FeCa₂N₂ [#12] by DFT-r2SCAN -> magnetic moment 0.0 μB/atom
Al₂Au₂TeSe₃ [#5] by r²SCAN+rVV10 -> magnetic moment 0.0 μB/atom
GaYCaGe [#38] by DFT-r2SCAN -> magnetic moment 0.1 μB/atom
Pt₇MnSi₂ [#139] by DFT-r2SCAN -> magnetic moment 0.0 μB/atom
CdCuLaAs₂ [#156] by DFT-r2SCAN -> magnetic moment 0.0 μB/atom
Cr₃Ge [#225] by DFT-PBEsol (remark: doubtful) -> magnetic moment 0.4 μB/atom
NaTlMnCl4 [P21/m] by r²SCAN+U+rVV10 -> magnetic moment 0.0 μB/atom
VNb₂S₉ [#11] by r²SCAN+D4 (remark: the magnetic order is undecided) -> magnetic moment 0.1 μB/atom
Ac2FeIrO8 [P-1] by r²SCAN+U -> magnetic moment 0.0 μB/atom
Y5Sn3Se [P63/mcm] by DFT-r2SCAN -> magnetic moment 0.0 μB/atom
PuGe₃ [#123] by DFT-HSE06 -> magnetic moment 0.0 μB/atom
GdNaP₂S₆ [#2] by DFT-r2SCAN -> magnetic moment 0.7 μB/atom